First-principles data

A15 Mo$_3$Ge(100) slab (Pm-3n)
functional: PBEsol
E$_{surf}$: 2.6 J/m2

BaPt12 (I4/mmm), (101) surface
functional: r2SCAN
E$_{surf}$: 1.2 J/m2

InAuPd$_4$(100) slab (C2/m), 12.6 Å film
functional: LDA
remark: doubtful: it includes the strain energy of another functional's geometry
E$_{surf}$: 1.9 J/m2

orthorhombic PdS$_2$(001) slab (Pbca)
functional: r²SCAN+rVV10
E$_{surf}$: 0.2 J/m2

ZnNbTi$_2$(100) slab (I4/mmm), 7.9 Å film
functional: PBEsol
E$_{surf}$: 2.1 J/m2

Mn$_4$CrNb$_5$(110) slab (P4/mmm), 8.6 Å film
functional: HSE06
remark: doubtful: it includes the strain energy of another functional's geometry
E$_{surf}$: 1.3 J/m2

NiAlSi (F-43m), (331) surface, no spin
functional: r2SCAN
E$_{surf}$: 1.8 J/m2

AgPS(110) slab (I-4)
functional: r²SCAN+rVV10
E$_{surf}$: 0.2 J/m2